Compound & Space group & System & Theory & Cleaving energy [J/m^2] \\
\hline
rhombohedral Bi2Te2Se & R-3m, #166 & isolated sheet, 3-layer slab & PBE+D3(BJ) & 0.44 \\
brucite (H2MgO2) & - & isolated sheet, 2-layer slab & r2SCAN+rVV10 & 0.59 \\
AuBr & P42/ncm & sheet, 1 layer & PET-OMAD-S+D3(BJ) (machine-learned potential) & 0.47 \\
trigonal HfSSe & P3m1, #156 & isolated sheet, 3-layer slab & PBE+D3(BJ) & 0.44 \\
rhombohedral Sb2SeTe2 & R-3m, #166 & isolated sheet, 3-layer slab & PBE+D3(BJ) & 0.46 \\
α-molybdenum trioxide & - & isolated sheet, 2-layer slab & rev-vdW-DF2 & 0.28 \\
monoclinic MoSeTe & Cm, #8 & isolated sheet, layer count 1 & PBE+D3(BJ) & 0.54 \\
rhombohedral antimony telluride & R-3m, #166 & isolated sheet, 2-layer slab & PBE+D3(BJ) & 0.48 \\
orthorhombic titanium(III) oxychloride & Pmmn, #59 & isolated sheet, layer count 1 & r2SCAN+D3(BJ) & 0.29 \\
HfTiN2Cl2 & P21/m & sheet, 1 layer & PBE+D3(BJ) & 0.25 \\
I-Cu2WS4 & I-42m & sheet, 2 layers & PBE+D3(BJ) & 0.43 \\
triclinic PdPtSe2S2 & P-1, #2 & isolated sheet, 2-layer slab & LDA & 0.41 \\